In3GaAl2N6 (Cm) by MACE-MPA-0 (machine-learned potential) → cell volume V 319.8 Å³, number of formula units Z 2
SrPb3Ti4O12 (I4mm) by HSE06 hybrid DFT → volume of the conventional unit cell 539.2 Å³, number of atoms in the cell 40, volume per atom 13.48 Å³
CrFe2Ni2 (P-1) by r2SCAN meta-GGA → volume of the unit cell 116.3 Å³, number of formula units Z 2
InGaO3 (Cm) by SevenNet-0 (machine-learned potential) → unit-cell volume 255.0 Å³, number of formula units Z 4